GaSnIrS2 in Cm, monoclinic by r²SCAN → Pugh ratio (K/G) 1.84, longitudinal wave speed cL 4.89 km s⁻¹, transverse wave speed cT 2.75 km s⁻¹, average elastic wave velocity vm 3.06 km s⁻¹, θ_Debye 335 K, κL,min 0.79 W/m-K
Hg5Se4S in R3m, rhombohedral, conduction-band electrons by r2SCAN + spin-orbit coupling (remark: The undoped crystal's own electrons and holes change the coefficient by 10 μV/K or more up to 10¹⁸ per cm³ at 300 K, up to 10¹⁹ at 600 K and up to 10¹⁹ at 900 K, and the second set's often at heavier doping and lower temperature too. Those values hang on the overlap, and on giving electrons and holes the same relaxation time. r2SCAN can close a real gap) → S at carrier concentration 1e+18 cm⁻³ and T = 900 K -61 μV K⁻¹, S at carrier concentration 1e+19 cm⁻³ and T = 900 K -73 μV K⁻¹, S at carrier concentration 1e+20 cm⁻³ and T = 900 K -68 μV K⁻¹